Task: estimate the DFT-r2SCAN result for Sc6Ru5Ga in #71.
Answer: Ga 4p orbital occupancy per atom 2.6 and Ga 4p-band center vs. EF (occupied states) -2.36 eV

Q: What does DFT-r2SCAN give for ScHfCoRu in #216?
A: The Sc 3d orbital occupancy per atom is 1.9, the Sc 3d-band center vs. EF (occupied states) is -2.21 eV, the Hf 5d orbital occupancy per atom is 3.0, the Hf 5d-band center vs. EF (occupied states) is -2.45 eV, the Co 3d orbital occupancy per atom is 7.9 and the Co 3d-band center vs. EF (occupied states) is -1.93 eV.

Q: What does DFT-r2SCAN give for Ba2Pt4AuSn3 in #115?
A: The Sn 5s orbital occupancy per atom is 1.6, the Sn 5s-band center vs. EF (occupied states) is -7.61 eV, the Sn 5p orbital occupancy per atom is 2.9 and the Sn 5p-band center vs. EF (occupied states) is -3.23 eV.

Task: estimate the DFT-r2SCAN result for La2Pt9Ga16 in Immm.
Answer: Ga 4s orbital occupancy per atom 1.1, Ga 4s-band center vs. EF (occupied states) -6.93 eV, Ga 4p orbital occupancy per atom 2.1 and Ga 4p-band center vs. EF (occupied states) -4.09 eV

Task: estimate the DFT-r2SCAN result for La3Zn3Ga8 in C2/m.
Answer: Ga 4s orbital occupancy per atom 1.1, Ga 4s-band center vs. EF (occupied states) -6.26 eV, Ga 4p orbital occupancy per atom 2.2 and Ga 4p-band center vs. EF (occupied states) -3.02 eV

Task: estimate the DFT-r2SCAN result for U2Ir2Sn in #127.
Answer: Sn 5s orbital occupancy per atom 1.3, Sn 5s-band center vs. EF (occupied states) -7.71 eV, Sn 5p orbital occupancy per atom 2.4 and Sn 5p-band center vs. EF (occupied states) -3.13 eV

Q: What does r2SCAN+rVV10 give for KAgPb2I6 in R3?
A: The Pb 6p orbital occupancy per atom is 1.6, the I 5p orbital occupancy per atom is 5.4 and the iodine 5p band centre (filled states only, valence band top at zero) is -1.64 eV.

Task: estimate the DFT-r2SCAN result for Sr2Pt8As in #38.
Answer: Pt 5d orbital occupancy per atom 9.0, Pt 5d-band center vs. EF (occupied states) -3.12 eV, As 4s orbital occupancy per atom 1.6, As 4s-band center vs. EF (occupied states) -12.53 eV, As 4p orbital occupancy per atom 3.6 and As 4p-band center vs. EF (occupied states) -5.07 eV

Q: What does r2SCAN+rVV10 give for C5H8BrCuF2NO2 in #11?
A: The C 2p orbital occupancy per atom is 2.8, the carbon 2p band centre (filled states only, valence band top at zero) is -5.09 eV, the O 2p orbital occupancy per atom is 5.1, the oxygen 2p band centre (filled states only, valence band top at zero) is -4.28 eV, the Br 4p orbital occupancy per atom is 5.0 and the bromine 4p band centre (filled states only, valence band top at zero) is -2.24 eV.

Task: estimate the DFT-r2SCAN result for Sc3CSeF in #11.
Answer: F 2p orbital occupancy per atom 5.6 and F 2p-band center vs. EF (occupied states) -8.50 eV

Task: estimate the r2SCAN+rVV10 result for CsPdHBr6 in #2.
Answer: Cs 5p orbital occupancy per atom 6.0, cesium 5p band centre (filled states only, valence band top at zero) -6.86 eV, Pd 4d orbital occupancy per atom 8.5, palladium 4d band centre (filled states only, valence band top at zero) -3.61 eV, H 1s orbital occupancy per atom 0.6 and hydrogen 1s band centre (filled states only, valence band top at zero) -5.96 eV

Q: What does DFT-r2SCAN give for K3Tl3CdF8 in #166?
A: The K 3p orbital occupancy per atom is 6.0, the potassium 3p band centre (filled states only, valence band top at zero) is -11.05 eV, the Tl 6s orbital occupancy per atom is 1.8, the thallium 6s band centre (filled states only, valence band top at zero) is -2.40 eV, the Tl 6p orbital occupancy per atom is 0.5 and the thallium 6p band centre (filled states only, valence band top at zero) is -2.65 eV.

Q: What does DFT-r2SCAN give for Ti2Mo6Al in C2/m?
A: The Ti 3d orbital occupancy per atom is 2.8, the Ti 3d-band center vs. EF (occupied states) is -1.75 eV, the Mo 4d orbital occupancy per atom is 5.3, the Mo 4d-band center vs. EF (occupied states) is -2.39 eV, the Al 3p orbital occupancy per atom is 2.3 and the Al 3p-band center vs. EF (occupied states) is -2.96 eV.

Q: What does DFT-r2SCAN give for Ho-123 (Ba2HoCu3O7)?
A: The O 2p orbital occupancy per atom is 5.1 and the O 2p-band center vs. EF (occupied states) is -2.74 eV.

Task: estimate the r2SCAN+rVV10 result for CsRbHBr3 in #63.
Answer: Br 4p orbital occupancy per atom 5.6 and bromine 4p band centre (filled states only, valence band top at zero) -1.01 eV

Task: estimate the DFT-r2SCAN result for ScHf3Ga12 in #99.
Answer: Ga 4p orbital occupancy per atom 2.0 and Ga 4p-band center vs. EF (occupied states) -4.02 eV

Q: What does DFT-r2SCAN give for Ba2PdGa3Al4 in P-4m2?
A: The Ga 4p orbital occupancy per atom is 2.6, the Ga 4p-band center vs. EF (occupied states) is -2.74 eV, the Al 3p orbital occupancy per atom is 2.2 and the Al 3p-band center vs. EF (occupied states) is -3.12 eV.

Q: What does DFT-r2SCAN give for ZrTi2NiIr2Al3 in #38?
A: The Zr 4d orbital occupancy per atom is 3.1, the Zr 4d-band center vs. EF (occupied states) is -2.83 eV, the Ti 3d orbital occupancy per atom is 2.8, the Ti 3d-band center vs. EF (occupied states) is -2.26 eV, the Ni 3d orbital occupancy per atom is 8.9 and the Ni 3d-band center vs. EF (occupied states) is -2.35 eV.

Q: What does DFT-r2SCAN give for Er4Co3Ga16 in P4/mmm?
A: The Er 5d orbital occupancy per atom is 2.5, the Er 5d-band center vs. EF (occupied states) is -3.01 eV, the Co 3d orbital occupancy per atom is 8.0, the Co 3d-band center vs. EF (occupied states) is -1.73 eV, the Ga 4s orbital occupancy per atom is 1.0 and the Ga 4s-band center vs. EF (occupied states) is -6.63 eV.

Task: estimate the DFT-r2SCAN result for Ti2MoAl in #123.
Answer: Ti 3d orbital occupancy per atom 2.9, Ti 3d-band center vs. EF (occupied states) -1.55 eV, Mo 4d orbital occupancy per atom 5.5, Mo 4d-band center vs. EF (occupied states) -1.79 eV, Al 3p orbital occupancy per atom 2.5 and Al 3p-band center vs. EF (occupied states) -2.50 eV

Q: What does DFT-r2SCAN give for Ag9Au2Sb in #123?
A: The Sb 5p orbital occupancy per atom is 3.9 and the Sb 5p-band center vs. EF (occupied states) is -3.54 eV.

Q: What does DFT-r2SCAN give for Y3Ir3Al in Cmcm?
A: The Y 4d orbital occupancy per atom is 2.0, the Y 4d-band center vs. EF (occupied states) is -2.63 eV, the Ir 5d orbital occupancy per atom is 8.1, the Ir 5d-band center vs. EF (occupied states) is -2.79 eV, the Al 3p orbital occupancy per atom is 2.1 and the Al 3p-band center vs. EF (occupied states) is -3.45 eV.

Q: What does DFT-r2SCAN give for La4MnOSe6 in P63mc?
A: The O 2p orbital occupancy per atom is 4.7, the oxygen 2p band centre (filled states only, valence band top at zero) is -3.82 eV, the Se 4p orbital occupancy per atom is 4.7 and the selenium 4p band centre (filled states only, valence band top at zero) is -2.06 eV.

Q: What does DFT-r2SCAN give for W3Al8 in #12?
A: The W 5d orbital occupancy per atom is 5.5, the W 5d-band center vs. EF (occupied states) is -2.34 eV, the Al 3p orbital occupancy per atom is 2.1 and the Al 3p-band center vs. EF (occupied states) is -4.21 eV.